Computed values

Ca6HfO8 (Fm-3m), Pm on Ca's site; r2SCAN with HSE06 band edges (remark: further charges may be stable); number of unpaired non-4f electrons (q = +1): 0.00; number of unpaired non-4f electrons (q = 0): 1
tetragonal InCuSiS₄ (I4̄), substitutional thulium on the indium site; r2SCAN with HSE06 band edges; number of unpaired non-4f electrons (q = +1): 1; number of unpaired non-4f electrons (q = 0): 0.00; number of unpaired non-4f electrons (q = -2): 0.00
RbZr2(PO4)3 (R-3c), Er on Zr's site; r2SCAN with HSE06 band edges (remark: further charges may be stable); number of unpaired non-4f electrons (q = 0): 1; number of unpaired non-4f electrons (q = -1): 0.00
tetragonal SnBeAg₂Se₄ (I4̄), substitutional neodymium on the silver site, direct coordinates 0 0.5 0.25, Wyckoff symbol 2c; r2SCAN+rVV10 with HSE06 band edges (remark: further charges may be stable); number of unpaired non-4f electrons (q = +2): 0.00; number of unpaired non-4f electrons (q = +1): 1; number of unpaired non-4f electrons (q = 0): 0.00